r²SCAN+U run on Sr3CaFe2Re2O11 in P4/mmm finished: largest atom-resolved magnetic moment = 3.66 μB, saturation magnetisation μ_0M_s = 0.00 T, spin polarization ratio at the Fermi energy (absolute value) = 0.00 %, energy of the lowest non-ferromagnetic order relative to the ferromagnetic state = -160 meV per magnetic atom
r²SCAN+rVV10 run on Ti3Ru3AsP2 in Cm, No. 8 (remark: the magnetic order is undecided) finished: largest atom-resolved magnetic moment = 0.29 μB, saturation magnetisation μ_0M_s = 0.00 T, spin polarization ratio at the Fermi energy (absolute value) = 0.00 %, energy of the lowest non-ferromagnetic order relative to the ferromagnetic state = 0.0 meV per magnetic atom
DFT (r2SCAN) run on V2CrCo3Ga2 in Pn-3m, No. 224 finished: largest atom-resolved magnetic moment = 2.06 μB, saturation magnetisation μ_0M_s = 0.12 T, spin polarization ratio at the Fermi energy (absolute value) = 90 %, energy of the lowest non-ferromagnetic order relative to the ferromagnetic state = -78 meV per magnetic atom
DFT (r2SCAN) run on PtV2O6 in P4_2/mnm, No. 136 finished: largest atom-resolved magnetic moment = 0.81 μB, saturation magnetisation μ_0M_s = 0.00 T, energy of the lowest non-ferromagnetic order relative to the ferromagnetic state = -6.1 meV per magnetic atom
DFT (r2SCAN) run on perovskite CaMoO3 finished: largest atom-resolved magnetic moment = 0.86 μB, saturation magnetisation μ_0M_s = 0.00 T, energy of the lowest non-ferromagnetic order relative to the ferromagnetic state = -90 meV per magnetic atom
DFT (r2SCAN) run on VFeCo4Ga2 in R-3m (remark: the magnetic order is undecided) finished: largest atom-resolved magnetic moment = 3.08 μB, saturation magnetisation μ_0M_s = 0.00 T, spin polarization ratio at the Fermi energy (absolute value) = 0.00 %, energy of the lowest non-ferromagnetic order relative to the ferromagnetic state = -1 meV per magnetic atom
DFT (r2SCAN) run on Sc2CoCuSn2 in P3m1, No. 156 finished: largest atom-resolved magnetic moment = 1.53 μB, saturation magnetisation μ_0M_s = 0.00 T, spin polarization ratio at the Fermi energy (absolute value) = 0.00 %, energy of the lowest non-ferromagnetic order relative to the ferromagnetic state = -77 meV per magnetic atom
DFT (r2SCAN) run on Ba5Co2N4 in P4/ncc, No. 130 finished: largest atom-resolved magnetic moment = 1.58 μB, saturation magnetisation μ_0M_s = 0.17 T, energy of the lowest non-ferromagnetic order relative to the ferromagnetic state = 6 meV per magnetic atom